compound  space group  case  theory  result
D03 WTa3  -  neutral tungsten vacancy defect, μ_W at the W-rich limit  r2SCAN  unrelaxed formation energy 4.13 eV; change of net moment 0.0 μB
Y5Sn3  P63/mcm  neutral Sn vacancy, Sn-rich  r2SCAN  unrelaxed formation energy 3.74 eV
monoclinic VTi5C6  C2/m, no. 12  neutral vanadium vacancy defect, μ_V at the V-rich limit  r2SCAN  unrelaxed formation energy 8.62 eV; change of net moment 0.0 μB
tetragonal Al2Ru2LaB  P4/mmm, no. 123  neutral boron vacancy defect, μ_B at the B-rich limit  r2SCAN  unrelaxed formation energy 2.40 eV; change of net moment 0.0 μB
wurtzite InAs  -  neutral arsenic vacancy defect, μ_As at the As-rich limit  r2SCAN+rVV10  unrelaxed formation energy 2.74 eV
tetragonal Mn2Nd2BaO7  I4/mmm, no. 139  neutral oxygen vacancy defect, 2b site (0, 0, 0.5), under O-rich conditions  r2SCAN+U  unrelaxed formation energy 4.50 eV; change of net moment without 4f moments 2 μB
MnNb3Se6  P6322  neutral Mn vacancy, Mn-rich  r2SCAN  unrelaxed formation energy 1.49 eV; change of net moment -6.5 μB
orthorhombic V2B3  Cmcm, no. 63  neutral vanadium vacancy defect, V-rich growth conditions, 4c site at fractional coordinates (0, 0.07, 0.25)  r2SCAN  unrelaxed formation energy 3.07 eV; change of net moment 0.0 μB
tetragonal InCuGeS4  I-4, no. 82  neutral sulfur vacancy defect, μ_S at the S-rich limit  r2SCAN  unrelaxed formation energy 2.83 eV; change of net moment 0.0 μB
Tb2RuB6  Pbam  neutral B vacancy, site 4h at 0.11 0.97 0.5, B-rich  r2SCAN  unrelaxed formation energy 3.32 eV; change of net moment without 4f moments 0.0 μB
BaTa6O16  Amm2  neutral Ba vacancy, Ba-rich  r2SCAN  unrelaxed formation energy 9.90 eV